Computed values

thorium technetium cobalt silicide Th2Tc3CoSi4 (Ibam)
functional: r2SCAN
unit-cell volume (Z = 4): 688.4 Å³

potassium mercury aluminum sulfide KHg2AlS4 (I222)
functional: r2SCAN+D3(BJ)-ATM
unit-cell volume (Z = 2): 406.4 Å³
volume per atom: 25.40 Å³

VTiSe3Te (Pm)
functional: r2SCAN+D3(BJ)
unit-cell volume: 135.0 Å³
number of atoms in the cell: 6

tetragonal scheelite BiVO4 (I41/a)
functional: LDA
unit-cell volume: 298.0 Å³
number of atoms in the cell: 24

gallium aluminum phosphide Ga2Al5P7 (R3m)
functional: PET-OMAD-S (machine-learned potential)
unit-cell volume (hexagonal axes, Z = 3): 855.3 Å³

La2RhAu (P21/m)
functional: r2SCAN
unit-cell volume: 208.6 Å³
number of atoms in the cell: 8

CsSb2F11 (P21/c)
functional: r2SCAN+rVV10
unit-cell volume (56 atoms): 894.3 Å³

radium barium gold arsenide Ra4Ba2Au3As3 (I4/mmm)
functional: r2SCAN+rVV10
unit-cell volume (24 atoms): 783.1 Å³
volume per atom: 32.63 Å³

LuAl3C3 (P63/mmc)
functional: HSE06
unit-cell volume (Z = 2): 169.5 Å³

yavapaiite-type BaGe(PO4)2
functional: r2SCAN0
unit-cell volume (24 atoms): 308.9 Å³

intermetallic Y5Sc (Cmmm)
functional: r2SCAN
unit-cell volume (Z = 2): 386.5 Å³

RbK2Tl2Cl5 (Immm)
functional: r2SCAN+rVV10
unit-cell volume: 639.0 Å³
number of atoms in the cell: 20
volume per atom: 31.95 Å³

Al6P3AsSb2 (P3m1)
functional: PBEsol
unit-cell volume (Z = 1): 283.2 Å³

ScRu2B2 (I4/mmm)
functional: r2SCAN
unit-cell volume: 134.3 Å³
number of formula units Z: 2
volume per atom: 13.43 Å³

intermetallic SrCaRuGa (Pm)
functional: HSE03
unit-cell volume: 249.6 Å³
number of formula units Z: 2
volume per atom: 31.20 Å³

BaSrB2S5 (P1)
functional: SevenNet-0 (machine-learned potential)
unit-cell volume (9 atoms): 249.5 Å³
volume per atom: 27.73 Å³

strontium hafnium zirconium oxide Sr2Hf2ZrO8 (C2/m)
functional: PBEsol
unit-cell volume: 389.6 Å³
number of atoms in the cell: 26

silver chromium sulfide AgCrS2 (R-3m)
functional: PBE
unit-cell volume (hexagonal axes): 467.5 Å³
number of atoms in the cell: 24

ruthenium oxide RuO2 (Pnma)
functional: r2SCAN+rVV10
unit-cell volume: 137.2 Å³
number of formula units Z: 4

CaCoOSe (P63mc)
functional: r2SCAN+rVV10
unit-cell volume: 142.8 Å³
number of formula units Z: 2
volume per atom: 17.85 Å³

KSbO3 (R-3)
functional: PET-OMAD-S (machine-learned potential)
unit-cell volume (hexagonal axes): 464.2 Å³
number of formula units Z: 6

niobium molybdenum nitride NbMoN2 (Pmm2)
functional: MACE-MPA-0 (machine-learned potential)
unit-cell volume: 41.86 Å³
number of formula units Z: 1

In2AlGaP2As2 (Fmm2)
functional: PET-OMAD-S+D3(BJ) (machine-learned potential)
unit-cell volume: 746.3 Å³
number of formula units Z: 4
volume per atom: 23.32 Å³

intermetallic Ti2NbFe2Pd (I4/mmm)
functional: r2SCAN
unit-cell volume: 335.3 Å³
number of formula units Z: 4